Computed values

[r2SCAN meta-GGA] Mn2CoGe2 (space group No. 139): largest local moment = 3.33 Bohr magnetons, μ0M = 0.00 T, abs(P(EF)) = 0.0 %, E(lowest non-FM order) − E(FM) = -70 meV per magnetic atom
[r2SCAN+rVV10 with independent particles and HSE06's gap, at long wavelengths] YInP2 (space group No. 156), gap: HSE06, wavelength: 589, thickness: 500: static refractive index in the independent-particle approximation = 3.37, zero-frequency birefringence at the independent-particle level = 0.023
[PBEsol with the coupling to phonons] YIrP (space group No. 109): Sommerfeld coefficient = 6.08 mJ/(mol K²)
[HSE06@PBE] KZnAs (space group No. 194), uniaxial strain ∥ [0001]: +1.5%: theoretical electronic band gap = 1.17 eV
[MACE-MPA-0 (machine-learned potential)] ordered In0.5Ga0.5P (space group No. 123): GH = 42.14 GPa, modulus of elasticity (Hill average) = 108.5 GPa, single-crystal elastic constant C11 = 138.1 GPa, single-crystal elastic constant C12 = 74.00 GPa, single-crystal elastic constant C13 = 42.87 GPa, single-crystal elastic constant C33 = 169.5 GPa
[HSE06+D3] ZrSnS4 (space group No. 10): theoretical electronic band gap = 0.59 eV
[r2SCAN meta-GGA] L21 Ru2CrSi: largest local moment = 2.24 Bohr magnetons, μ0M = 0.00 T, E(lowest non-FM order) − E(FM) = -71 meV per magnetic atom
[r2SCAN+rVV10, for the best-conducting or the mean polarisation] Ag6ClF2 (space group No. 164): energy ħω_pl of the lowest plasma resonance (highest-conductivity or mean polarisation) = 2.10 eV
[r2SCAN meta-GGA] LaRhPH (space group I41md): crystal density = 7.20 g/cm3, E_coh per atom = 4.87 eV/atom, density of states at the Fermi energy = 0.425 per eV per atom
[DFT (PBEsol)] ordered Hf0.5Ti0.5N (space group No. 129): single-crystal elastic constant C33 = 577.0 GPa, single-crystal elastic constant C44 = 138.2 GPa, isotropic Poisson ratio (VRH) = 0.237, longitudinal wave speed cL in a polycrystal = 7.120 km s⁻¹, isotropic aggregate VS = 4.177 km s⁻¹, elastic-constant Debye temperature TD = 629.8 K
[r2SCAN+rVV10] La2GeF2 (space group P-3m1): net magnetic moment μ = 0.00 μB/atom
[r2SCAN+U+rVV10] CoRuCl6 (space group No. 146): E_form = -0.83 eV/atom
[r2SCAN meta-GGA] Ni3InGaS2 (space group R-3m): r2SCAN resistivity of a square wire of width 8 nm at room temperature = 47.2 μΩ cm
[DFT (PBEsol)] CdInAlO4 (space group No. 160), +1.5% biaxial (0001) strain at constant perpendicular cell length (remark: doubtful): static dielectric constant = 11.1
[PET-OMat-S (machine-learned potential)] TaGeC2 (space group No. 160): GH = 79.22 GPa, modulus of elasticity (Hill average) = 205.3 GPa, single-crystal elastic constant C11 = 309.7 GPa, single-crystal elastic constant C12 = 97.36 GPa, single-crystal elastic constant C13 = 89.81 GPa, single-crystal elastic constant C33 = 335.1 GPa
[WC] Ti4CN2 (space group No. 139), at the lattice parameters of Hf4CN2: N(E) within ~0.2 eV of EF = 0.736 states/eV per atom